Q: What does r2SCAN give for BaNbF₆ (#166)?
A: The magnetisation is 0.096 T.

Task: estimate the r2SCAN+U and HSE06 result for Co₂(OH)₃Cl (#12).
Answer: strongest infrared line 3721 cm-1, strongest infrared line's intensity 793 km/mol, total infrared intensity 3933 km/mol and highest polar longitudinal frequency 3739 cm-1

Task: estimate the r2SCAN result for CuAu5Si (P4/mmm).
Answer: field gradient Vzz (Cu) 0.54 ×10²¹ V/m², field gradient's asymmetry (Cu) 0.00, quadrupole coupling size (Cu) 2.86 MHz, highest NQR line (Cu) 1.43 MHz, field gradient Vzz (Si) 1.77 ×10²¹ V/m² and field gradient's asymmetry (Si) 0.00

Task: estimate the r2SCAN with HSE06 band edges result for Ge on As's site in RhAs2 (P21/c) (site 4e at 0.16 0.13 0.82).
Answer: transition level above valence band (0/-1) 0.01 eV and transition level below conduction band (0/-1) 0.72 eV